First-principles data

Calculations on tetragonal Ag2BeSe4Sn [I-4, No. 82] with PBEsol yield a bulk modulus of 60 GPa.
Calculations on Mg<sub>3</sub>RhPd<sub>2</sub>Ga<sub>3</sub> [P-62m, hexagonal] with r²SCAN yield a field gradient Vzz (Ga) of -6.42 ×10²¹ V/m², a field gradient's asymmetry (Ga) of 0.56, a quadrupole coupling size (Ga) of 26.5 MHz and a highest NQR line (Ga) of 13.9 MHz.
Calculations on Ba<sub>8</sub>RhPt<sub>2</sub>Zn [P2/m, monoclinic] with r²SCAN yield a nearest neighbours (Ba–Rh) of 3.06 Å, a nearest neighbours (Ba–Pt) of 3.14 Å and a nearest neighbours (Ba–Zn) of 3.34 Å.
With r2SCAN with HSE06 band edges, we obtain for a N-on-O substitution (N<sub>O</sub>) in neodymium(III) iodate [P2<sub>1</sub>/c, monoclinic] (Wyckoff 4e, x = 0.36, y = 0.09, z = 0.95) (remark: further charges may be stable) an emission width at 300 K (electron capture at charge 0) of 0.60 eV.
With r²SCAN, we obtain for Y<sub>10</sub>Ga<sub>3</sub>Sb<sub>3</sub>(0001) surface [P-62m, hexagonal] (terminated by 2 Y over Y<sub>3</sub>Ga<sub>3</sub> and, on the other side, terminated by Y<sub>3</sub>Sb<sub>3</sub> over 2 Y) a mean surface energy of 0.92 J/m² and a mean tensile surface stress averaged over directions of 0.8 N/m.
Calculations on NaLiMnCl<sub>4</sub> [Imma, orthorhombic] with r2SCAN+U yield an electrons per atom (filled shells, Mn 3d) of 5.2, a band centre from the valence band top (filled shells, Mn 3d) of -2.66 eV, an electrons per atom (filled shells, Cl 3p) of 5.7 and a band centre from the valence band top (filled shells, Cl 3p) of -2.00 eV.
With rev-vdW-DF2, we obtain for InGaS<sub>3</sub> [Cmc2<sub>1</sub>, orthorhombic] a density of 4.13 g/cm³ and an energy above competing phases of -7 meV/atom.
With HSE06+D3, we obtain for TeAsCl [P6<sub>3</sub>mc, hexagonal] (-1.2% axial strain in the [1-100] direction) a calculated band gap of 1.86 eV.
With r2SCAN+rVV10, we obtain for Na<sub>3</sub>PuCl<sub>8</sub> [P2, monoclinic] an energy above hull of 97 meV/atom, a cohesive energy of 3.36 eV/atom and a density of 2.94 g/cm³.
Calculations on MgAuO<sub>2</sub> [Cmmm, orthorhombic] (600 K) with r²SCAN yield a lattice thermal conductivity within one 100 nm grain (a) of 4.7 W/(m K), a lattice thermal conductivity within one 100 nm grain (b) of 3.1 W/(m K) and a lattice thermal conductivity within one 100 nm grain (c) of 6.7 W/(m K).
Calculations on iodine(III) chloride [P-1, triclinic] with r2SCAN+rVV10 yield an elastic constant (C11) of 23.4 GPa, an elastic constant (C12) of 9.2 GPa, an elastic constant (C13) of 9.1 GPa, an elastic constant (C22) of 17.4 GPa, an elastic constant (C23) of 7.3 GPa and an elastic constant (C33) of 26.5 GPa.
With r2SCAN+rVV10, we obtain for TaN(11-20) [P-62m] on a Ga<sub>2</sub>O<sub>3</sub>(100) [C2/m] substrate a shortest distance across of 1.93 Å.